Computed values

We ran r2SCAN+rVV10 on the Sb(0001)/ZrNCl monolayer contact and found that its work of separation without relaxation is 0.198 J/m², its monolayer–substrate separation is 3.52 Å, its WF of the contact is 4.33 eV and its change in E_vac after adding the 2D layer is 0.429 eV. When the PdTe2/PtS2 monolayer contact is calculated with r2SCAN+rVV10, the work of separation without relaxation is 0.280 J/m², the monolayer–substrate separation is 3.27 Å, the WF of the contact is 4.79 eV and the change in E_vac after adding the 2D layer is 0.243 eV. When the NbSe2/PtTe2 monolayer contact is calculated with r2SCAN+rVV10, the work of separation without relaxation is 0.360 J/m², the monolayer–substrate separation is 3.239 Å, the WF of the contact is 5.808 eV and the change in E_vac after adding the 2D layer is -0.958 eV. When monolayer phosphorene on Ga(010) is calculated with r2SCAN+rVV10 (remark: the sheet didn't stay whole), the work of separation without relaxation is 1.21 J/m², the monolayer–substrate separation is 2.41 Å, the WF of the contact is 4.88 eV and the change in E_vac after adding the 2D layer is -0.0391 eV. When monolayer SnSe2 on ZrN(100) is calculated with r2SCAN+rVV10 (remark: the sheet didn't stay whole), the work of separation without relaxation is 2.24 J/m², the monolayer–substrate separation is 2.68 Å, the WF of the contact is 2.22 eV and the change in E_vac after adding the 2D layer is 2.76 eV. When the RuAl(110)/Sb2Te3 monolayer contact is calculated with r2SCAN+rVV10 (remark: the sheet didn't stay whole), the work of separation without relaxation is 1.81 J/m², the monolayer–substrate separation is 2.40 Å, the WF of the contact is 4.83 eV and the change in E_vac after adding the 2D layer is -0.320 eV. We ran r2SCAN+rVV10 on monolayer WSSe (Se side down) on Pd(111) and found that its work of separation without relaxation is 1.17 J/m², its monolayer–substrate separation is 2.44 Å, its WF of the contact is 5.28 eV and its change in E_vac after adding the 2D layer is -0.0446 eV. We ran r2SCAN+rVV10 on the Pd(111)/HfSe2 monolayer contact and found that its work of separation without relaxation is 1.165 J/m², its monolayer–substrate separation is 2.327 Å, its WF of the contact is 5.326 eV and its change in E_vac after adding the 2D layer is -0.292 eV. When monolayer SnSe2 on Cu(111) is calculated with r2SCAN+rVV10, the work of separation without relaxation is 1.812 J/m², the monolayer–substrate separation is 2.06 Å, the WF of the contact is 4.960 eV and the change in E_vac after adding the 2D layer is 0.051 eV. When monolayer MoSe2 on VS2 is calculated with r2SCAN+rVV10, the work of separation without relaxation is 0.320 J/m², the monolayer–substrate separation is 3.33 Å, the WF of the contact is 5.66 eV and the change in E_vac after adding the 2D layer is -0.363 eV. When the Td-MoTe2/HfSe2 monolayer contact is calculated with r2SCAN+rVV10, the work of separation without relaxation is 0.252 J/m², the monolayer–substrate separation is 3.421 Å, the WF of the contact is 4.618 eV and the change in E_vac after adding the 2D layer is 0.383 eV. When the Mo(111)/antimonene monolayer contact is calculated with r2SCAN+rVV10 (remark: the sheet didn't stay whole), the work of separation without relaxation is 4.15 J/m², the monolayer–substrate separation is 1.27 Å, the WF of the contact is 4.16 eV and the change in E_vac after adding the 2D layer is 0.0609 eV. When the graphite/SnS monolayer contact is calculated with r2SCAN+rVV10, the work of separation without relaxation is 0.293 J/m², the monolayer–substrate separation is 3.46 Å, the WF of the contact is 4.53 eV and the change in E_vac after adding the 2D layer is 0.259 eV. When the Mg(10-10)/h-BN monolayer contact is calculated with r2SCAN+rVV10, the work of separation without relaxation is 0.214 J/m², the monolayer–substrate separation is 3.591 Å, the WF of the contact is 3.645 eV and the change in E_vac after adding the 2D layer is -0.444 eV. We ran r2SCAN+rVV10 on the MoSi2(110)/MoSe2 monolayer contact and found that its work of separation without relaxation is 0.754 J/m², its monolayer–substrate separation is 2.853 Å, its WF of the contact is 4.144 eV and its change in E_vac after adding the 2D layer is 0.193 eV. We ran r2SCAN+rVV10 on the Au(111)/GeSe monolayer contact and found that its work of separation without relaxation is 0.933 J/m², its monolayer–substrate separation is 2.744 Å, its WF of the contact is 5.269 eV and its change in E_vac after adding the 2D layer is -0.626 eV. When monolayer α-In2Se3 (tetrahedral In down) on Au(110) is calculated with r2SCAN+rVV10, the work of separation without relaxation is 0.634 J/m², the monolayer–substrate separation is 2.49 Å, the WF of the contact is 5.00 eV and the change in E_vac after adding the 2D layer is 0.660 eV. When the Zr(10-10)/MoS2 monolayer contact is calculated with r2SCAN+rVV10 (remark: the sheet didn't stay whole), the work of separation without relaxation is 3.23 J/m², the monolayer–substrate separation is 1.92 Å, the WF of the contact is 3.96 eV and the change in E_vac after adding the 2D layer is 1.01 eV.